Calculated properties

Compound, Symmetry, Method, Remark, Result
monoclinic AuK2Rb2Br2Cl, "P2/m, No. 10", DFT-PBEsol, -, electron effective mass 0.70 m_e
tetragonal GaZnAg2, "I-4m2, No. 119", DFT-PBEsol, doubtful, (ρλ)_c 14.42 10⁻¹⁶ Ω m²
LaPtCuSi2, I-4m2, DFT-r2SCAN, -, 5d-projected local density of states at the Fermi level per eV per lanthanum atom 0.51; 4f-projected local density of states at the Fermi level per eV per lanthanum atom 0.080; 5d-projected local density of states at the Fermi level per eV per platinum atom 0.27; 3d-projected local density of states at the Fermi level per eV per copper atom 0.13; 3p-projected local density of states at the Fermi level per eV per silicon atom 0.29
trigonal Zn6NiBa2, "P-3m1, No. 164", DFT-r2SCAN, -, ε2^inter(3 eV) 8.0; ε2^inter(5 eV) 4.3